r²SCAN with HSE06 band edges run on MgHgO₂ in R-3m, V_Hg, host decomposition products as atomic reservoirs finished: formation energy with Fermi level in mid gap = 2.26 eV
hybrid DFT (HSE06) run on KCeAlS₄ in P2₁/m finished: computed band gap = 1.32 eV